Simulation summary

| crystal | case | method | remark | (0/-) thermodynamic transition level above the valence band edge [eV] | (0/-) thermodynamic transition level below the conduction band edge [eV] |
|---|---|---|---|---|---|
| cubic lanthanum sesquioxide | substitutional Pr on the La site (Pr$_{La}$), site 24d at 0.28 0 0.25 | r2SCAN with HSE06 band edges | further charges may be stable; 4f levels left out | 4.64 | 0.28 |